{"compound": "YMg₃P₃", "space_group": "P6₃/mmc", "method": "DFT-r2SCAN", "energy above hull [meV/atom]": 52, "cohesive energy [eV/atom]": 3.84, "density [g/cm³]": 2.73}
{"compound": "In₀.₈₁₂₅Ga₀.₁₈₇₅As₀.₄₃₇₅P₀.₅₆₂₅/InP heterostructure on GaP₀.₂₅Sb₀.₇₅(110)", "method": "HSE06 + spin-orbit coupling", "electron barrier from the first layer into the second [eV]": 0.156, "hole barrier from the first layer into the second [eV]": 0.221, "computed first layer's gap [eV]": 0.876, "computed second layer's gap [eV]": 1.25}
{"compound": "CdBeSe2", "space_group": "Cm", "method": "DFT-r2SCAN", "volume [Å³ per atom]": 22.3}
{"compound": "ScAgF₄", "space_group": "P2₁/c", "system": "(010) face, d_slab = 12.9 Å", "method": "DFT-HSE06", "surface ionization energy [eV]": 7.95}
{"compound": "Mg₂V₃O₈", "space_group": "C2/m", "system": "(100) face, Mg termination above 2 O, from the bulk band edges", "method": "r²SCAN+U", "surface electron affinity [eV]": 3.38}
{"compound": "TiAsSe", "space_group": "Immm", "system": "(001) face, Se termination above Ti", "method": "DFT-r2SCAN", "tensile surface stress averaged over directions [N/m]": 0.9}
{"compound": "La2Ti2O5S2", "space_group": "I4/mmm", "system": "electrons", "method": "HSE06 + spin-orbit coupling", "Seebeck coefficient at 900 K (doping 1e+18 per cm³) [μV/K]": -667, "Seebeck coefficient at 900 K (doping 1e+19 per cm³) [μV/K]": -469, "Seebeck coefficient at 900 K (doping 1e+20 per cm³) [μV/K]": -271, "Seebeck coefficient at 900 K (doping 1e+21 per cm³) [μV/K]": -90}
{"compound": "Al4B2As3Sb3", "space_group": "Cm", "system": "Sn substituting for Sb (site 2 of 3), 1 in 9", "method": "DFT-HSE06", "computed gap between filled and empty levels [eV]": 0.000}
{"compound": "Sr₂ZrPd₃Sb₄", "space_group": "P4̄m2", "method": "DFT-r2SCAN", "unscreened plasma energy of free electrons [eV]": 3.28, "least unscreened plasma energy over polarisations [eV]": 0.89, "lowest plasmon [eV]": 13.54, "sunlight absorbed by an opaque piece [%]": 53, "daylight through a 10 nm film [%]": 36, "width of hyperbolic range [eV]": 0.77}
{"compound": "BaRhZn2", "space_group": "Cmcm", "method": "DFT-r2SCAN", "nearest neighbours (Rh–Zn) [Å]": 2.55, "nearest neighbours (Ba–Rh) [Å]": 3.04}
{"compound": "rhombohedral perovskite lanthanum chromium oxide", "method": "r²SCAN+U", "net moment [μB per atom]": 0.00}
{"compound": "VIr₇", "space_group": "P6̄m2", "method": "DFT-PBEsol", "bulk modulus [GPa]": 370}